Computed values

Crystal  Functional  Result
TiN (100)/YP (100) interface  r²SCAN+rVV10  ideal work of separation (W_sep) 0.922 J/m²; shortest nearest-neighbour distance across the interface 2.85 Å; work function of TiN minus that of YP -1.19 eV
AlInAs₂ (001) [zincblende (100)]/NaBr (100) interface  r²SCAN+rVV10  ideal work of separation (W_sep) 0.482 J/m²; shortest nearest-neighbour distance across the interface 3.02 Å; interface dipole 0.797 eV